First-principles data

## Sr3Pd4Ge4 (I-43m)
DFT-r2SCAN results
volume of the unit cell (22 atoms): 483.6 Å³